Computed values

At the r2SCAN meta-GGA level, GaHf₃N₂ (space group P6̄m2) shows a net magnetic moment of 0.00 μB/formula unit. According to r2SCAN meta-GGA, MnVS₃ (space group R3̄) has a total magnetic moment of 6.0 μB per formula unit. At the r2SCAN+U level, KLiPu₂O₄ (space group Cmcm) shows a net magnetic moment of 10.0 μB per formula unit. At the r2SCAN meta-GGA level, SrZnHf₂O₆ (space group R3) shows a magnetic moment of 0.00 μB/formula unit. According to DFT (PBE), FeCoB (space group Fmmm) has a total magnetic moment of 2.77 μB per formula unit. According to HSE12, UPd₂Si₂ (space group I4/mmm) has a total magnetic moment of 0.00 μB/formula unit. At the r2SCAN+U level, K₃NaFeCl₆ (space group P2₁/m) (remark: the magnetic order is undecided) shows a total spin moment of 4.00 μB per formula unit. At the r2SCAN meta-GGA level, Au₂Al₂Sn (space group P6₃/mmc) shows a magnetic moment of 0.00 μB/formula unit. At the r2SCAN meta-GGA level, KMnRhS₃ (space group Cmcm) shows a total magnetic moment of 0.00 μB per formula unit. At the DFT (PBEsol) level, Cr5Fe3 (space group Cmmm) (remark: other calculations of this phase find no net moment) shows a total magnetic moment of 5.93 μB per formula unit. According to r2SCAN meta-GGA, Li₄Ge₂Si₃O₁₂ (space group R3̄c) has a total magnetic moment of 0.00 μB per formula unit. At the r2SCAN meta-GGA level, KWSbO₆ (space group C2) shows a magnetic moment per formula unit of 0.00 μB. According to r2SCAN meta-GGA, Mn5Ni2Zn2Ga (space group C2/m) has a net moment per formula unit of 20.42 μB. According to r2SCAN+rVV10, PdVTe₆ (space group P1̄) has a magnetic moment of 0.00 μB per formula unit. At the r2SCAN meta-GGA level, stishovite (SiO2) (space group P42/mnm) shows a total magnetic moment of 0.00 μB/formula unit. According to r2SCAN meta-GGA, MnAl₃Ge (space group Imm2) has a net moment of 0.1 μB/formula unit. At the DFT (PBE) level, RhCo (space group P3m1) (remark: another spin order may be lower) shows a total magnetic moment per formula unit of 1.77 μB. At the r2SCAN+rVV10 level, Pb3(PF6)F5 (space group P1) shows a magnetic moment of 0.00 μB/formula unit. According to r2SCAN meta-GGA, bismuth arsenate (space group I4₁/amd) has a total spin moment of 0.00 μB per formula unit. According to r2SCAN+rVV10, Ta2RhIrSn2 (space group Pmmn) has a total magnetic moment of 0.00 μB per formula unit. According to r2SCAN meta-GGA, cattierite (cobalt disulfide) has a net magnetic moment of 1.00 μB per formula unit. According to r2SCAN+rVV10, Pt₆CuPb (space group Fm3̄m) has a net moment per formula unit of 0.00 μB. According to r2SCAN meta-GGA, Ba₂ReH₇ (space group Fmm2) has a total magnetic moment of 0.00 μB per formula unit. At the r2SCAN+rVV10 level, La₆FeBr₁₀ (space group P4₁) shows a total magnetic moment of 0.00 μB/formula unit.